Computed values

Task: estimate the DFT-LDA result for tetragonal TiPbO$_{3}$.
Answer: volume of the conventional unit cell (Z = 1) 60.50 Å³

Q: What does r2SCAN meta-GGA give for BiSn$_{2}$Cd$_{2}$Sb$_{3}$ (#5)?
A: The volume of the conventional unit cell (16 atoms) is 571.6 Å³.

Q: What does DFT-LDA give for In$_{2}$RhLi (#225)?
A: The volume of the conventional unit cell is 257.0 Å³, the number of atoms in the cell is 16 and the volume per atom is 16.06 Å³.

Task: estimate the DFT (PBEsol) result for CsCoC4O4 (I-4).
Answer: volume of the conventional unit cell 376.0 Å³ and number of formula units Z 2

Q: What does DFT (PBEsol) give for ordered W$_{0.5}$Mo$_{0.5}$S$_{3}$ (#99)?
A: The volume of the conventional unit cell (8 atoms) is 231.2 Å³.

Q: What does r2SCAN meta-GGA give for Re$_{2}$P (#62)?
A: The volume of the conventional unit cell is 163.7 Å³, the number of formula units Z is 4 and the volume per atom is 13.64 Å³.

Q: What does PET-OMAD-S (machine-learned potential) give for ordered ZnSe$_{0.25}$Te$_{0.75}$ (#156)?
A: The volume of the conventional unit cell is 212.8 Å³, the number of atoms in the cell is 8 and the volume per atom is 26.60 Å³.

Q: What does r2SCAN meta-GGA give for ZnLi$_{2}$GeO$_{4}$ (#121)?
A: The volume of the conventional unit cell is 170.2 Å³, the number of formula units Z is 2 and the volume per atom is 10.64 Å³.